crystal & space group & case & functional & remark & result \\
\hline
cubic HgNi & Pm-3m & (001) biaxial strain, ε = -2.25% & vdW-DF2 & without LO-TO splitting & maximum zone-center phonon frequency (no LO-TO splitting) 136 1/cm \\
tetragonal triuranium silicide & - & - & HSE06 & - & U spin moment 1.28 μB \\
C10H9BrN2O3 & P-1 & - & r2SCAN+rVV10 & - & E_hull 301 meV/atom; cohesive energy 4.94 eV/atom; D_calc 1.90 g/cm³ \\
Sr2CaSe3 & Immm & - & r2SCAN+rVV10 and r2SCAN & - & αh 2.06; polaronic binding energy of a hole 58 meV; m_pol (holes) 1.1 mₑ; effective LO phonon energy ħω_LO 27 meV \\
hexagonal Ca6GaN5 & P63/mcm & nitrogen vacancy (V(N)), 4d position, fractional coordinates 1/3, 2/3, 0 & DD-RSH-CAM & further charges may be stable & E(3+/2+) - E_VBM 0.42 eV; E_CBM - E(3+/2+) 1.68 eV; E(2+/+) - E_VBM 1.47 eV; E_CBM - E(2+/+) 0.63 eV; E(+/0) - E_VBM 2.07 eV; donor ionization energy (+/0) 0.03 eV \\
CaY2Au3In3 & Amm2 & - & r2SCAN & - & σ_abs/V for a small spherical nanoparticle in water at λ = 400–700 nm 17 μm²/μm³; σ_abs/V for a small spherical nanoparticle in water at λ = 700–1350 nm 4.0 μm²/μm³ \\
Pd3Pt4In & C2/m & - & r2SCAN & - & width of the hyperbolic region 0.00 eV; average interband ε₂ between 800 and 2500 nm 56 \\
triclinic C16H20Gd2O20S2 & P-1 & - & r2SCAN+rVV10 & - & C45 2.3 GPa; C46 1.6 GPa; C56 0.4 GPa \\
monoclinic potassium aurate & C2/m & - & r2SCAN & - & hole effective mass (harmonic mean over directions) 1.653 mₑ \\
monoclinic Tl2DyBiS4 & P2/m & - & r2SCAN+rVV10 & - & formation energy per atom -1.12 eV/atom \\
tetragonal SrB2C2 & I4/mcm & - & GW (G0W0 from r2SCAN) & - & theoretical electronic band gap 0.91 eV \\
tetragonal La3Mg4Y & P4/mmm & constrained to the Sr3Mg4Y lattice & SevenNet-l3i5 (machine-learned potential) & - & VRH shear modulus G 7.33 GPa; Hill-averaged Young's modulus 20.02 GPa; C11 28.29 GPa; C12 22.80 GPa; C13 22.98 GPa; C33 28.88 GPa \\
orthorhombic K5HCl4 & Immm & - & HSE06 & - & theoretical electronic band gap 4.82 eV \\
orthorhombic RbIn(SeO3)2 & Pnma & - & r2SCAN & - & theoretical electronic band gap 3.89 eV \\
ScMg2Ni & I4/mmm & - & r2SCAN & - & Fermi-level density of states 0.61 per eV per atom \\
orthorhombic KYHg2F8 & Pmmm & - & r2SCAN & - & E_hull 44 meV/atom; cohesive energy 3.85 eV/atom; D_calc 6.38 g/cm³; E_form (SOC) -2.763 eV/atom \\